VW3Si8 [Immm, no. 71] by DFT-r2SCAN => unit cell volume (Z = 2) 317.3 Å³
ScRu2P2 [I4/mmm, no. 139] by DFT-PBEsol => unit cell volume 144.8 Å³, number of atoms in the cell 10
TiGeO4 [P-421m, no. 113] by SevenNet-0 (machine-learned potential) => unit cell volume (12 atoms) 123.3 Å³
Sr2MgAs2 [Cmc21, no. 36] by DFT (LDA) => unit cell volume (20 atoms) 548.2 Å³
Ga3NO3 [R-3m] by r²SCAN+rVV10 => unit cell volume (hexagonal axes, Z = 6) 427.1 Å³
Zn4SeS3 [Pmm2, no. 25] by r²SCAN+rVV10 => unit cell volume 160.6 Å³, number of formula units Z 1
Laves phase CsBi2 [Fd-3m, no. 227] by DFT-PBEsol => unit cell volume (Z = 8) 895.5 Å³
Ca2Co2Ga [Immm] by DFT-r2SCAN => unit cell volume (10 atoms) 195.2 Å³
TlOs3O9 [P6mm, no. 183] by DFT-r2SCAN => unit cell volume (13 atoms) 171.6 Å³
Pt3Al5 [C2/m, no. 12] by DFT-PBEsol => unit cell volume (Z = 2) 239.3 Å³, volume per atom 14.96 Å³
Ca3MgF8 [Pm-3m, no. 221] by DFT-r2SCAN => unit cell volume (Z = 1) 150.9 Å³
TiNbMoAl [P4mm, no. 99] by r²SCAN+SOC => unit cell volume 65.61 Å³, number of formula units Z 1
AgS4Cl [I41/amd, no. 141] by PET-OMat-S (machine-learned potential) => unit cell volume (24 atoms) 626.2 Å³, volume per atom 26.09 Å³
LiLa2AgO2Te2 [P-4m2] by DFT-r2SCAN => unit cell volume 175.9 Å³, number of formula units Z 1
SnSi7C8 [F-43m, no. 216] by GFN1-xTB (tight binding) => unit cell volume 734.1 Å³, number of formula units Z 4, volume per atom 11.47 Å³
InGa3N4 [Pm-3m] by DFT-PBEsol => unit cell volume 82.50 Å³, number of formula units Z 1